Calculated properties

At the MACE-MPA-0 (machine-learned potential) level, Ba₂SnPbO₆ (P4/mmm) shows a unit cell volume of 155.9 Å³, a number of atoms in the cell of 10 and a volume per atom of 15.59 Å³. According to r²SCAN, Co₃In (P6₃/mmc) has a cell volume (8 atoms) of 110.5 Å³. According to PBEsol, CrHfN2 (P4/mmm) has a cell volume V (4 atoms) of 41.04 Å³. At the SevenNet-0 (machine-learned potential) level, ScIn2Ga2N5 (Immm) shows a volume of the conventional unit cell (20 atoms) of 230.8 Å³. At the r2SCAN+rVV10 level, La₄IBrCl₄ (Cm) shows a volume of the unit cell of 644.8 Å³, a number of formula units Z of 2 and a volume per atom of 32.24 Å³. According to r²SCAN, MnPt3O6 (Cmmm) (remark: not the ground state) has a cell volume V of 228.2 Å³ and a number of formula units Z of 2. At the non-SCC DFTB (tight binding) level, SiO₂ (C222₁) shows a volume of the unit cell of 333.9 Å³ and a number of atoms in the cell of 24. According to SevenNet-0+D3(BJ) (machine-learned potential), ZnCdNbN₃ (Cm) has a unit cell volume of 675.6 Å³ and a number of atoms in the cell of 48.